{"formula": "BaMg2Pt2", "sg": "I4/mmm", "xc": "DFT-r2SCAN", "theoretical band gap with spin-orbit coupling [eV]": 0.00}
{"formula": "Nb2Se", "sg": "P4/nmm, No. 129", "xc": "rev-vdW-DF2", "lowest optical phonon at the zone centre (negative if imaginary) [cm⁻¹]": 51.81}